Simulation summary

Q: What does PBE give for SrMg3O4 (Pm-3m) (remark: doubtful: it includes the strain energy of another functional's geometry)?
A: The energy relative to the composition-weighted average of SrO and MgO in their Fm-3m forms is 331.9 meV/atom.